Computed values

According to DFT-r2SCAN, monoclinic Pd$_6$RhMn (space group C2/m) has a 3d-projected electron count per Mn site in the occupied bands of 5.4, a manganese 3d band centre (filled states only, Fermi level at zero) of -2.98 eV, a 4d-projected electron count per Rh site in the occupied bands of 8.2, a rhodium 4d band centre (filled states only, Fermi level at zero) of -2.39 eV, a 4d-projected electron count per Pd site in the occupied bands of 9.3 and a palladium 4d band centre (filled states only, Fermi level at zero) of -2.72 eV.